CsPbSeF (R-3m) by r2SCAN+rVV10 shifted to the HSE06 gap → static refractive index n(0) 2.38, ε_inf 5.67, n(589 nm) 2.71, birefringence Δn at long wavelengths 0.372, refractive-index anisotropy at 589 nm 0.671, absorption threshold for vertical transitions at α = 1 μm⁻¹ 2.57 eV
NaLiSc2F8 (Cmmm) by r2SCAN shifted to the HSE06 gap → static refractive index n(0) 1.45, ε_inf 2.11, n(589 nm) 1.46, birefringence Δn at long wavelengths 0.075, refractive-index anisotropy at 589 nm 0.078, Abbe number (ν_d) 81
TlBe2(BO3)F2 (R32) by r2SCAN shifted to the HSE06 gap + SOC → static refractive index n(0) 1.65, ε_inf 2.74, n(589 nm) 1.68, birefringence Δn at long wavelengths 0.029, refractive-index anisotropy at 589 nm 0.029, Abbe number (ν_d) 44
C7H12O6 (P21) by r2SCAN+rVV10 shifted to the HSE06 gap → static refractive index n(0) 1.59, ε_inf 2.53, n(589 nm) 1.60, birefringence Δn at long wavelengths 0.069, refractive-index anisotropy at 589 nm 0.073, Abbe number (ν_d) 71
CsRbTl2Te2 (P-3m1) by r2SCAN shifted to the HSE06 gap + SOC → static refractive index n(0) 2.87, ε_inf 8.25, n(589 nm) 3.84, birefringence Δn at long wavelengths 0.181, refractive-index anisotropy at 589 nm 0.126, absorption threshold for vertical transitions at α = 1 μm⁻¹ 1.66 eV
Tl3PaBr7 (Cm) by r2SCAN+rVV10 shifted to the HSE06 gap → static refractive index n(0) 1.95, ε_inf 3.81, n(589 nm) 2.00, birefringence Δn at long wavelengths 0.032, refractive-index anisotropy at 589 nm 0.037, Abbe number (ν_d) 27
Cs5RbZnCoO5 (Cm) by r2SCAN+U+rVV10 shifted to the HSE06 gap → static refractive index n(0) 1.87, ε_inf 3.48, n(589 nm) 1.94, birefringence Δn at long wavelengths 0.050, refractive-index anisotropy at 589 nm 0.071, absorption threshold for vertical transitions at α = 1 μm⁻¹ 2.84 eV
K4CuNp3O12 (I4/mmm) by r2SCAN shifted to the HSE06 gap → static refractive index n(0) 2.10, ε_inf 4.42, n(589 nm) 2.18, birefringence Δn at long wavelengths 0.118, refractive-index anisotropy at 589 nm 0.153, Abbe number (ν_d) 18